r²SCAN predicts that Ti2Sn (space group P63/mmc, hexagonal) (+1.2% biaxial strain parallel to (10-10)) has a c lattice constant of 5.689 Å, a density of 6.436 g/cm^3, an average nearest-neighbor distance ⟨dNN⟩ of 2.767 Å, a shortest Sn–X distance (X in the first shell) of 2.728 Å, a longest center-to-vertex distance in the Sn coordination polyhedron of 3.097 Å and a relative change in the (10-10) interplanar spacing of -0.783 %. Experiment gives unstrained Ti2Sn (Ni2In type, P63/mmc) a = 4.653, c = 5.7 Å.